{"formula": "As7Ga8Sb", "sg": "#216", "xc": "r2SCAN", "unit cell volume [Å³]": 1503, "number of formula units Z": 4}
{"formula": "WSeTe", "sg": "P-3m1", "xc": "PET-OMat-S+D3(BJ) (machine-learned potential)", "unit-cell volume (6 atoms) [Å³]": 133.3}